Computed values

Measurements on MgC2O4 (phase not stated) find a formation enthalpy of -1269 kJ/mol (298 K). At the r2SCAN level, MgC2O4 (magnesium oxalate) in P21/c shows a formation energy of -1.78 eV per atom.
At the r2SCAN level, CsLiBaP2O7(001) in P21/c (outermost layer Cs, subsurface O, from the bulk band edges) shows a surface ionization energy of 5.52 eV.
At the vdW-DF3-opt1 level, BaSrBeAs2 in Cm shows a volume of 27.8 Å³ per atom.
According to r²SCAN+SOC, Pb substituting for Mo (next to 4 Nb and 4 Ta) in TaNb3Mo4 in Pmmm (1 in 16) has a density of states within about 0.4 eV of the Fermi level of 0.663 states/eV per atom.
According to r2SCAN, Ca5Ag2Ge in I4/mcm has a plasma frequency of 1.94 eV, a rms Fermi velocity of 3.19 ×10⁵ m/s, a resistivity times mean free path of 45.5 ×10⁻¹⁶ Ω m², a lowest plasma frequency of 1.92 eV, a highest plasma frequency of 1.97 eV and a resistivity times mean free path along best axis of 44.7 ×10⁻¹⁶ Ω m².
According to HSE06, Ta2O2(SO4)3 in Pna21 has a calculated band gap of 5.58 eV.
Experimentally, LiOH·H2O (C2/m) has a refractive index of 1.46 (monoclinic, at 589 nm, least principal value, 298 K). According to HSE06, LiOH·H2O in C2/m has an electronic permittivity of 2.20, a refractive index of 1.48, a birefringence of 0.072, a reflectance below the gap of 0.038 and an electronic polarisability of 3.00 Å³ per formula unit.
According to PBEsol, CaRh3SiGe in P-6m2 has a density of states within about 0.2 eV of the Fermi level of 0.372 states/eV per atom, a shear modulus (Hill average) of 86.90 GPa, a Young's modulus (Hill average) of 220.9 GPa, an elastic constant C11 of 248.5 GPa, an elastic constant C12 of 77.68 GPa and an elastic constant C13 of 124.0 GPa.